Formula	Symmetry	Case	Theory	Remark	Result
LaCo$_{8}$Si$_{5}$	I4/mcm	-	r2SCAN	-	DOS at E$_{F}$ 0.35 per eV per atom
Y$_{3}$PdO$_{6}$	R-3	-	r2SCAN	-	elastic stiffness constant C$_{11}$ 219 GPa; elastic stiffness constant C$_{12}$ 96.7 GPa; elastic stiffness constant C$_{13}$ 124 GPa; elastic stiffness constant C$_{33}$ 204 GPa; elastic stiffness constant C$_{44}$ 55.1 GPa; elastic stiffness constant C$_{14}$ -2.7 GPa
TiNb$_{3}$Ru	R3m	-	PET-OMat-S (machine-learned potential)	-	average volume per atom 17.0 Å3/atom
HfO2	Pca21	Sr on Hf's site next to Ti on Hf's site	PBE0	the host may rearrange around Sr_Hf–Ti_Hf(0)	(2−/0) charge transition level above the VBM 1.79 eV